DFT results

Calculations on Sn2Ge3C (Cm) with DFT-HSE06 yield a unit cell volume of 264.1 Å³ and a number of formula units Z of 2. Calculations on dimagnesium silicate (Mg2SiO4) (I-42d) with rigid-ion Morse (force field) yield a unit cell volume of 325.1 Å³ and a number of formula units Z of 4. With MACE-MPA-0 (machine-learned potential), we obtain for PbCdS2O6 (Pm) a unit cell volume of 147.8 Å³ and a number of formula units Z of 1. With r2SCAN+rVV10, we obtain for Hf6C5Sb2 (R-3m) a unit cell volume (hexagonal axes) of 612.3 Å³ and a number of atoms in the cell of 39. With DFT-r2SCAN, we obtain for GeC5Si2 (Cm) a unit cell volume (Z = 2) of 151.9 Å³. Calculations on BaCaAsF (P4/nmm) with SevenNet-l3i5+D3(BJ) (machine-learned potential) yield a unit cell volume (Z = 2) of 215.1 Å³ and a volume per atom of 26.88 Å³. With DFT-r2SCAN, we obtain for TaNbNi (Fddd) a unit cell volume of 745.1 Å³ and a number of atoms in the cell of 48. With PBE+D3(BJ), we obtain for MoVS4 (P-3m1) a unit cell volume (12 atoms) of 202.2 Å³ and a volume per atom of 16.85 Å³.